Computed values

When ZnCdAl2Br8 (space group P1) is calculated with r2SCAN+D3(BJ), the unit cell volume is 367.3 Å³ and the number of atoms in the cell is 12. When CNdPRu2 (space group Cmcm, orthorhombic) is calculated with SevenNet-0 (machine-learned potential), the conventional cell volume is 308.4 Å³ and the number of atoms in the cell is 20. When RuOsTe4 (space group P2/m) is calculated with PET-OMAD-S (machine-learned potential), the volume of the conventional unit cell is 137.3 Å³ and the number of formula units Z is 1. When AlMoRu2 (space group Fm-3m, cubic) is calculated with DFT-LDA, the unit cell volume is 217.7 Å³, the number of formula units Z is 4 and the volume per atom is 13.60 Å³. We ran r2SCAN meta-GGA on CaCoS2 (space group Pmmn, orthorhombic) and found that its unit cell volume (Z = 2) is 143.7 Å³. When Na2Rb2SeTe (space group P4mm, tetragonal) is calculated with r2SCAN meta-GGA, the volume of the unit cell is 205.0 Å³ and the number of formula units Z is 1. We ran DFT (PBEsol) on Cs2NaInCl6 (cesium sodium indium chloride) (space group Fm-3m, cubic) and found that its unit cell volume (Z = 4) is 1156 Å³. We ran WC on KLi2RbTe4Zr (space group P2, monoclinic) and found that its cell volume (Z = 1) is 306.8 Å³. When orthorhombic nickel germanide is calculated with SevenNet-0 (machine-learned potential), the unit cell volume is 109.2 Å³ and the number of formula units Z is 4. When BaB2O4 (BBO) (space group Pbcn, orthorhombic) is calculated with r2SCAN meta-GGA, the cell volume (28 atoms) is 394.8 Å³. We ran DFT-LDA on Ni4W (space group I4/m, tetragonal) and found that its conventional cell volume (Z = 2) is 109.6 Å³ and its volume per atom is 10.96 Å³. When La2CdSi (space group Pmmm) is calculated with MS-B86bl, the unit cell volume is 109.4 Å³ and the number of atoms in the cell is 4. When Sc2In3Ga3N8 (space group P3m1) is calculated with PET-MAD-S 1.6 (machine-learned potential), the conventional cell volume is 219.2 Å³ and the number of atoms in the cell is 16. We ran HSE06 hybrid DFT on AuCuLu2 (space group Fm-3m, cubic) and found that its conventional cell volume is 336.5 Å³ and its number of formula units Z is 4. We ran r2SCANh on LiBiO3 (lithium bismuthate) (space group Pccn, orthorhombic) and found that its unit cell volume (Z = 8) is 462.8 Å³. We ran r2SCAN meta-GGA on fluorite-type platinum dialuminide and found that its volume of the unit cell is 206.9 Å³ and its number of atoms in the cell is 12. We ran r2SCAN meta-GGA on CN2V3W (space group Imm2, orthorhombic) and found that its unit cell volume (14 atoms) is 139.5 Å³. When CoSe2Zn (space group R3m, rhombohedral) is calculated with r2SCAN+rVV10, the conventional cell volume (hexagonal axes, Z = 3) is 260.6 Å³. When silicon-I is calculated with vdW-DF-cx, the conventional cell volume (8 atoms) is 165.3 Å³. We ran r2SCAN+rVV10 on CsI4K2Tl (space group P2/m, monoclinic) and found that its volume of the conventional unit cell is 370.2 Å³ and its number of atoms in the cell is 8. When 9R-zinc sulphide is calculated with DFT (PBEsol), the cell volume V (hexagonal axes, Z = 9) is 346.0 Å³. We ran HSE06 hybrid DFT on CdCsLiTe2 (space group I-4m2, tetragonal) and found that its cell volume V is 345.8 Å³ and its number of formula units Z is 2. We ran rev-vdW-DF2 on NbW3 (space group Immm, orthorhombic) and found that its volume of the unit cell (8 atoms) is 130.5 Å³ and its volume per atom is 16.31 Å³. When Bi2O7W (space group Fmm2, orthorhombic) is calculated with r2SCAN+rVV10, the unit cell volume is 4554 Å³, the number of formula units Z is 32 and the volume per atom is 14.23 Å³.